Calculated properties

With PET-OMAD-S (machine-learned potential), we obtain for AgAsSe2 (R3m) a volume of the unit cell (hexagonal axes) of 251.1 Å³, a number of formula units Z of 3 and a volume per atom of 20.93 Å³.

With DFT-r2SCAN, we obtain for Al2PAs (R3m) a volume of the unit cell (hexagonal axes, 12 atoms) of 260.9 Å³.

Calculations on gallium triiodide (GaI3) (P21/c) with r²SCAN+rVV10 yield a volume of the unit cell (16 atoms) of 643.5 Å³.

Calculations on Cs2SnCl4Br2 (I4/mmm) with TM yield a volume of the unit cell (18 atoms) of 567.0 Å³.

With DFT-r2SCAN, we obtain for WMn (Pm-3m) a volume of the unit cell (2 atoms) of 27.74 Å³ and a volume per atom of 13.87 Å³.

Calculations on TiV5W2 (I4/mmm) with DFT-r2SCAN yield a volume of the unit cell (Z = 2) of 228.5 Å³.

With DFT-r2SCAN, we obtain for V2MoB6 (P6/mmm) a volume of the unit cell (Z = 1) of 72.90 Å³ and a volume per atom of 8.100 Å³.

Calculations on Sr3Zn2P4 (C2/m) with DFT-r2SCAN yield a volume of the unit cell (18 atoms) of 412.6 Å³ and a volume per atom of 22.92 Å³.

Calculations on Nb4Mo3Co2 (P-3m1) with r²SCAN+rVV10 yield a volume of the unit cell of 141.0 Å³ and a number of formula units Z of 1.

With PET-OMat-S (machine-learned potential), we obtain for Li7SbO6 (R3) a volume of the unit cell (hexagonal axes, Z = 3) of 399.4 Å³ and a volume per atom of 9.508 Å³.

Calculations on TiSn3S8 (P3m1) with r²SCAN+D3(BJ) yield a volume of the unit cell of 265.9 Å³ and a number of formula units Z of 1.

With DFT-r2SCAN, we obtain for ScTi2AlN (P4/mmm) a volume of the unit cell of 74.35 Å³ and a number of atoms in the cell of 5.